First-principles data

## platinum monoboride in I4/mmm, No. 139, [110], [001] shear strain component = +3.6%
DFT-r2SCAN results
DOS within ~0.2 eV of EF: 0.092 states/eV per atom
energy difference ΔE with respect to the unstrained lattice: 3.345 meV atom⁻¹
shearing stress (τ): 2.171 GPa

## U3Si in I4/mcm
DFT-HSE06 results
remark: doubtful: the k-mesh, or the interpolation on it, may be too coarse
DOS within ~0.2 eV of EF: 1.032 states/eV per atom

## Hf5Ga2C3 in R-3m, No. 166, under 12 GPa pressure
r2SCAN+SOC results
DOS within ~0.2 eV of EF: 0.216 states/eV per atom

## Mo3Cu2Al3 in P3m1
revTPSS results
DOS within ~0.2 eV of EF: 0.640 states/eV per atom